DFT results

Q: What does HSE06 give for Hf₄PtSe₅Te₅ (P3m1, no. 156)?
A: The density of states within about 0.4 eV of the Fermi level is 0.121 states/eV per atom.

Task: estimate the r2SCAN+rVV10 result for SbN₂F₅ (Immm, no. 71).
Answer: bulk over shear modulus 1.71, longitudinal sound speed 3.12 km/s, transverse sound speed 1.79 km/s, mean sound speed 1.99 km/s, Debye temperature 234 K and minimum lattice thermal conductivity 0.58 W/(m K)

Q: What does r2SCAN give for Mg₄RhPdGe₂ (P6̄m2, no. 187)?
A: The states at the Fermi level is 0.17 per eV per atom.

Q: What does HSE06 give for Ba2MgGe2O7 (P-421m)?
A: The electronic permittivity is 2.87, the refractive index is 1.69, the birefringence is 0.038, the reflectance below the gap is 0.066 and the electronic polarisability is 17.9 Å³ per formula unit.

Q: What does MACE-MPA-0 (machine-learned potential) give for RbKAuAs (Amm2, no. 38) (remark: without LO-TO splitting)?
A: The top optical phonon is 201 cm⁻¹.

Q: What does r2SCAN give for ordered K₀.₅Na₀.₅Mg₀.₅Zn₀.₅P (Pmm2, no. 25)?
A: The highest zone-centre vibration of the computed cell is 350.0 cm⁻¹ and the energy of mixing from KNaMg2P2 and KNaZn2P2 in the P4mm structure is -5.688 meV/atom.

Task: estimate the r2SCAN result for Au2AgIn (I-4m2).
Answer: mean Bader charge (Au) -0.45 e, mean Bader charge (Ag) 0.10 e and mean Bader charge (In) 0.80 e

Task: estimate the r2SCAN result for Sc₆RhO₁₂ (R3̄, no. 148).
Answer: mean Bader basin volume (Sc) 8.4 Å³, mean Bader basin volume (Rh) 9.7 Å³ and mean Bader basin volume (O) 12.8 Å³

Q: What does r2SCAN give for NbFeIrAl (F4̄3m, no. 216)?
A: The states at the Fermi level is 0.30 per eV per atom.

Task: estimate the r2SCAN result for NaBe2GaF8 (C2/m).
Answer: mean Bader basin volume (Na) 9.1 Å³, mean Bader basin volume (Be) 1.3 Å³, mean Bader basin volume (Ga) 6.3 Å³ and mean Bader basin volume (F) 15.1 Å³

Q: What does DD-r2SCANH give for HgZnS2 (Pna21) (+1% biaxial strain in the (001) plane)?
A: The computed smallest direct gap is 1.961 eV.

Task: estimate the r2SCAN result for a (111)-oriented BaCrTeO₆ surface (C2, no. 5) (remark: may be polar).
Answer: surface energy 0.68 J/m²

Q: What does r2SCAN give for YScZn2Sn2 (P63/mmc)?
A: The absorption of a small sphere in water (400 to 700 nm) is 13 μm²/μm³ and the absorption of a small sphere in water (700 to 1350 nm) is 3.0 μm²/μm³.

Task: estimate the PET-OMat-S (machine-learned potential) result for Cr₂ZnB (P6₃/mmc, no. 194) (remark: without LO-TO splitting).
Answer: top optical phonon 724 cm⁻¹

Task: estimate the r2SCAN result for Mo₂S₃ (P2₁/m, no. 11).
Answer: lattice constant a 6.141 Å, lattice constant b 3.205 Å, lattice constant c 8.698 Å, density 5.731 g/cm³, mean distance to the nearest neighbour 2.383 Å and β of the conventional cell 102.8 °
Experimentally, Mo2S3 (P21/m) has a density of 5.91 g/cm³ (288 K).

Task: estimate the PBEsol result for Cd5Zn2S6Se (R3m) (-1% uniaxial strain along [0001]).
Answer: mean electron mass 0.12 electron masses